Simulation summary

trigonal PdPaSi (space group P3m1)
functional: r²SCAN
volume per atom: 19.4 Å^3/atom

hexagonal ScYO₃ (space group P6₃cm), T = 600 K
functional: r²SCAN
median phonon mean free path for heat conduction: 29 nm
median vg (heat carriers): 3.8 km/s
median lifetime of heat-carrying phonons: 6.4 ps

Ti2VSi6 (space group C222)
functional: r²SCAN
a-axis resistivity at 300 K: 14 μΩ·cm
electrical resistivity along the b axis at 300 K: 13 μΩ·cm
electrical resistivity along the c axis at 300 K: 16 μΩ·cm

orthorhombic Ga₃Pt₄Mg₂ (space group Cmce)
functional: r²SCAN
unscreened Drude plasma frequency ħω_p: 4.21 eV
lowest principal unscreened plasma frequency: 3.62 eV
first (lowest) plasmon energy: 15.14 eV
LSPR quality factor −ε′/ε″ (λ = 633 nm): 0.73
opaque-surface solar absorptance α_sol: 32 %
visible transmittance T_vis at a film thickness of 10 nm: 31 %

cubic BiPbCu (space group F-43m)
functional: PET-OMat-S (machine-learned potential)
lowest zone-centre optic mode frequency (negative when imaginary): 62.47 cm⁻¹

orthorhombic SnMo₄V (space group Cmmm), at 3 gigapascals
functional: PBEsol
volume per atom: 15.4 Å^3/atom

CdCoPuO6 (space group P-31c)
functional: r2SCAN+U
distance between the nearest cobalt and oxygen atoms: 1.91 angstrom
distance between the nearest plutonium and oxygen atoms: 2.01 angstrom
distance between the nearest cadmium and oxygen atoms: 2.29 angstrom

trigonal Mo₂CrFrO₈ (space group P-3m1)
functional: HSE06
theoretical energy gap: 4.19 eV

(001)-oriented orthorhombic IrNbS₄ surface (space group Pmn2₁), S-terminated, with S, S, S and Nb₂Ir₂ beneath, from the bulk band edges
functional: HSE06
surface electron affinity χ: 5.52 eV

orthorhombic Re₄TbGe₂ (space group Cmmm)
functional: r2SCAN with the coupling to phonons
linear specific heat coefficient at the r2SCAN level: 17.26 mJ/(mol K²)

triclinic Mg₃Fe₃P₄O₁₆ (space group P1)
functional: r2SCAN+U
electron mass 4° off the [1−1−1] direction: 25 m_0
electron mass 8° off the [01−1] direction: 26 m_0
electron effective mass at 24° from the normal to the bc plane: 29 m_0

trigonal Ag₂GeTeO₆ (space group P-31c), T = 600 K
functional: r²SCAN
3rd-order/2nd-order force ratio in percent for thermal displacements with classical statistics: 20
four-phonon percentage of the total scattering rate of heat-carrying phonons: 18
percent of lattice heat conduction due to interband phonon tunneling: 35